Q: What does r²SCAN+rVV10 give for C10H10Cl4CuN2S in P-1?
A: The mean Bader basin volume (N) is 13.2 Å³, the mean Bader basin volume (H) is 5.0 Å³, the mean Bader basin volume (Cu) is 12.9 Å³, the mean Bader basin volume (C) is 10.2 Å³, the mean Bader basin volume (S) is 25.0 Å³ and the mean Bader basin volume (Cl) is 31.2 Å³.

Q: What does r2SCAN give for CoZr4P in P4/mcc?
A: The mean Bader basin volume (Zr) is 17.9 Å³, the mean Bader basin volume (Co) is 19.3 Å³ and the mean Bader basin volume (P) is 20.6 Å³.